| crystal | space group | functional | remark | result |
|---|---|---|---|---|
| Zr2TiPb2C2 (zirconium titanium lead carbide) | R-3m | r2SCAN | - | conventional cell volume (hexagonal axes, Z = 3) 379.9 Å³ |
| ordered Ga0.5Al0.25In0.25As0.75Sb0.25 | Cm | r2SCAN | - | conventional cell volume (16 atoms) 409.7 Å³ |
| CuNb3O8 (copper niobium oxide) | P21/c | r2SCAN | - | conventional cell volume 554.9 Å³; number of atoms in the cell 48 |
| ZrSn2S3Se3 | P3m1 | r²SCAN+D3(BJ)-ATM | - | conventional cell volume (9 atoms) 222.0 Å³; volume per atom 24.67 Å³ |
| Sr3Ti2HfO9 (strontium titanium hafnium oxide) | P4/mmm | PBE | - | conventional cell volume (15 atoms) 194.4 Å³ |
| D022 VPt3 | I4/mmm | r2SCAN | - | conventional cell volume (8 atoms) 117.8 Å³; volume per atom 14.73 Å³ |
| Suzuki-type Li6MgBr8 | - | r2SCAN | - | conventional cell volume (60 atoms) 1324 Å³ |
| Ba5(BO3)3F | Pnma | vdW-DF2 | - | conventional cell volume 1244 Å³; number of formula units Z 4; volume per atom 17.28 Å³ |
| CsTlTcFCl5 | Imm2 | r2SCAN | - | conventional cell volume 491.8 Å³; number of formula units Z 2 |
| tulameenite (FePt2Cu) | - | PBE | not the ground state | conventional cell volume 56.13 Å³; number of atoms in the cell 4; volume per atom 14.03 Å³ |
| W5AuBi intermetallic | P4mm | r2SCAN | - | conventional cell volume (Z = 11) 1435 Å³ |
| nantokite (CuCl) | - | GFN1-xTB (tight binding) | - | conventional cell volume (8 atoms) 167.1 Å³ |
| Ag3VS3Te | R3m | HSE06 | - | conventional cell volume (hexagonal axes) 692.0 Å³; number of formula units Z 3 |
| Mg4Pt5Cu | P4/mmm | MACE-MPA-0 (machine-learned potential) | - | conventional cell volume 153.9 Å³; number of formula units Z 1; volume per atom 15.39 Å³ |
| Na3HgRu4O12 (sodium mercury ruthenium oxide) | R3 | HSE06 | - | conventional cell volume (hexagonal axes) 744.6 Å³; number of formula units Z 3 |
| Rb2ZnSiTe4 | C2 | r2SCAN | - | conventional cell volume 614.6 Å³; number of atoms in the cell 16 |
| InGaAs2 (indium gallium arsenide) | Amm2 | PET-MAD-S 1.6 (machine-learned potential) | - | conventional cell volume 518.2 Å³; number of formula units Z 6 |
| Mn3AgAs | P-4m2 | r2SCAN | - | conventional cell volume (Z = 1) 104.8 Å³ |
| Co | Im-3m | PBE | - | conventional cell volume 22.29 Å³; number of atoms in the cell 2; volume per atom 11.15 Å³ |
| SF4 | Fdd2 | rev-vdW-DF2 | - | conventional cell volume (Z = 8) 641.6 Å³ |
| BaHgF4 | I4/mcm | r²SCAN+rVV10 | - | conventional cell volume (24 atoms) 417.1 Å³ |
| BiAs5S2Te7 | Cm | rVV10 | - | conventional cell volume 871.7 Å³; number of atoms in the cell 30; volume per atom 29.06 Å³ |
| As3POS5 | P21/m | r²SCAN+D4 | - | conventional cell volume (Z = 2) 482.0 Å³; volume per atom 24.10 Å³ |
| LiLaNi intermetallic | Cmcm | r2SCAN | - | conventional cell volume (12 atoms) 275.8 Å³ |